[r2SCAN] LaZnSi (space group P-6m2): cell volume V = 67.86 Å³, number of atoms in the cell = 3, volume per atom = 22.62 Å³
[PBE] hcp cadmium metal: cell volume = 45.25 Å³, number of atoms in the cell = 2
[r2SCAN] trigonal SnVNbC (space group P-3m1): volume of the unit cell (8 atoms) = 117.9 Å³
[r2SCAN] tetragonal BiInNi₂Hf₂ (space group I-42d): unit cell volume (Z = 4) = 463.2 Å³, volume per atom = 19.30 Å³
[BEEF-vdW] Hf3Co2Ir2Si5 (space group Pmm2): unit-cell volume (12 atoms) = 197.8 Å³
[PBE] trigonal rubidium hexafluorotitanate(IV) (space group P-3m1): conventional cell volume = 156.1 Å³, number of atoms in the cell = 9
[mBEEF] trigonal Ag₂SrTe₂ (space group P-3m1): volume of the unit cell = 147.7 Å³, number of atoms in the cell = 5
[PET-MAD-S 1.6 (machine-learned potential)] tetragonal AlMo (space group P4/nmm): unit cell volume = 60.94 Å³, number of atoms in the cell = 4
[PET-OMAD-S (machine-learned potential)] γ-zirconium monohydride: cell volume V = 50.82 Å³, number of atoms in the cell = 4
[PET-MAD-S 1.6 (machine-learned potential)] tetragonal Zn₃La₂Sc (space group P4/mmm): cell volume V = 139.9 Å³, number of formula units Z = 1, volume per atom = 23.32 Å³
[r2SCAN] orthorhombic lanthanum(III) oxide (space group Pnma): cell volume = 317.0 Å³, number of formula units Z = 4
[r2SCAN+rVV10] triclinic C₂₆H₃₂N₂O₈ (space group P-1): cell volume V = 572.6 Å³, number of formula units Z = 1